Calculated properties

When silver subfluoride (Ag2F) (P-3m1, trigonal) is calculated with r2SCAN+D4, the cell volume V (Z = 1) is 43.83 Å³.